Calculated properties

A substitutionally disordered alloy of Ga0.75In0.25TaO4 in P2/c was studied in HSE06, where its gaps to the conduction edge at other points (near k = (0.29, 0.49, 0.35)) equals 5.39 eV and its gaps to the conduction edge at other points (zone-boundary point k = (0, 0.5, 0)) equals 5.59 eV.